When nickel at the cobalt position (next to 12 Co) in Co₃Zn (P-6m2) (8.33% Ni) is calculated with r2SCAN, the density of states within about 0.4 eV of the Fermi energy is 0.740 states/eV per atom, the spin polarisation in the vicinity of the Fermi level is -64.96 %, the total spin moment per cell is 19.61 μB and the largest atomic spin magnetic moment is 1.923 μB.

When WRuNi₂ (P4/mmm) is calculated with HSE06, the density of states within about 0.4 eV of the Fermi energy is 0.496 states/eV per atom.

When ordered Sr₀.₅Ca₁.₅Pb₃Ga (R3m) (on the lattice of SrCa3Mg6Ga2) is calculated with r2SCAN (remark: doubtful), the density of states within about 0.4 eV of the Fermi energy is 0.432 states/eV per atom.

We ran r2SCAN on Ru substituting for Co (site 4 of 7) in IrRh6Co7 (P3m1) (4.76% Ru) and found that its density of states within about 0.4 eV of the Fermi energy is 1.049 states/eV per atom, its spin polarisation in the vicinity of the Fermi level is -15.84 %, its total spin moment per cell is 51.98 μB and its largest atomic spin magnetic moment is 2.175 μB.

We ran HSEsol on ordered VPdGe₀.₅Si₀.₅ (Pmc2₁) and found that its density of states within about 0.4 eV of the Fermi energy is 0.404 states/eV per atom, its spin polarisation in the vicinity of the Fermi level is -7.23 % and its largest atomic spin magnetic moment is 2.068 μB.

We ran PBEsol on Ca₃Zn₂Cd₂ (Immm) and found that its density of states within about 0.4 eV of the Fermi energy is 0.664 states/eV per atom, its G_VRH is 18.29 GPa, its modulus of elasticity (Hill average) is 47.17 GPa, its ω_max(Γ) of the simulation cell is 195.8 cm-1, its mixing enthalpy with respect to Immm Ca₃Zn₄ and Immm Ca₃Cd₄ is -1.289 meV/atom and its Poisson's ratio (Voigt–Reuss–Hill average) is 0.290.

When a neutral manganese vacancy in YMnC₂ (P6₃/mmc) (32-atom cell) is calculated with PBEsol, the density of states within about 0.4 eV of the Fermi energy is 0.518 states/eV per atom, the spin polarisation in the vicinity of the Fermi level is 1.28 %, the total spin moment per cell is 11.04 μB and the largest atomic spin magnetic moment is 1.817 μB.

When TiCoRhSi (Cmmm) (2 + 2 superlattice) is calculated with PBEsol, the density of states within about 0.4 eV of the Fermi energy is 0.652 states/eV per atom.